According to DFT-r2SCAN, VPdPtAu (P4mm) has a resistivity × MFP, worst axis of 27.3 ×10⁻¹⁶ Ω m².
According to DFT-r2SCAN, Ca2NiAl4Sn2 (I4/mmm) has a shear elastic modulus of 40.6 GPa, a modulus of elasticity in tension of 101 GPa, a transverse contraction ratio of 0.24, a ρ of 4.23 g/cm3, an incompressibility K of 63.7 GPa and an elastic anisotropy (universal index) of 0.18.
According to r²SCAN + SOC, Sr4ZrN4 (P-1) (remark: The undoped crystal's own electrons and holes change the coefficient by 10 μV/K or more up to 10¹⁸ per cm³ at 900 K, and the second set's often at heavier doping and lower temperature too. Those values hang on the gap, and on giving electrons and holes the same relaxation time. r2SCAN usually makes a gap too narrow. HSE06 gives these bands a gap of 1.76 eV) has an intrinsic Seebeck coefficient at 900 K with DOS scattering of -708 uV/K.
According to DFT-r2SCAN, LaPtGe2 (Cmcm) has a (1/ρ)(dρ/dT) at 300 K of 0.35 % per K, a resistivity ρ at T = 77 K of 5.8 μΩ cm, a 8 nm wire resistivity at 300 K along the best of three axes of 36 μΩ cm, a current-weighted electron mean free path at 300 K of 6.4 nm, a τ_Drude (300 K) of 8.7 fs and an electronic thermal conductivity from the Wiedemann–Franz law at 300 K of 25 W/(m K).
According to GFN1-xTB (tight binding), rhombohedral bismuth(III) telluride (-3.6% uniaxial strain along [1-100]) has a lowest zone-centre optic mode frequency (negative when imaginary) of 44.06 cm^-1.
At the DFT-r2SCAN level, the (110) surface of Th2Au (I4/mcm) (ending in 2 Th over Th and, on the other side, ending in Th over 2 Au) shows an average surface energy of 1.35 J m⁻² and a mean tensile surface stress averaged over in-plane directions of 1.1 N/m.
At the r²SCAN with HSE06 band edges level, the point defect Mg(i) in magnesium orthotellurate (R-3) (remark: further charges may be stable) shows a number of singly occupied orbitals in the +2 charge state of 0.00, a number of singly occupied orbitals in the +1 charge state of 1 and a number of singly occupied orbitals in the 0 charge state of 0.00.
According to TM, the point defect O(i)^0 in CaIrCoSi2 (I-4m2) (25-atom cell, from the pure elements) (remark: doubtful: it includes the strain energy of another functional's geometry) has a formation energy E_f of -1.8 eV.
At the r²SCAN+rVV10 level, Li(NH3)BH4 (Pnma) (remark: has imaginary modes; without LO-TO splitting) shows a highest-frequency Γ mode without LO–TO splitting of 3551 cm^-1.
According to r²SCAN+rVV10, C9H4Br3N (P21/c) has a conduction-band density-of-states effective mass of 11 m_0, a Nc at 300 K of 9e+20 cm⁻³, a spacing of the two lowest CBs of 0.00 eV, a hole effective mass mh* of 11 m_0, an effective hole mass for density of states calculations of 9.3 m_0 and a VB effective density of states at 300 K of 7.1e+20 cm⁻³.
According to DFT-HSE06, K2TaNbO6 (R3m) has a computed band gap of 3.6 eV. Experiment gives KTa0.5Nb0.5O3 (alloy) a band gap of 3.6 eV.
At the DFT-HSE06 level, Ge3Si7 (R3m) (+1.5% biaxial strain in the (0001) plane) shows an out-of-plane strain normal to (0001) of -0.560 %.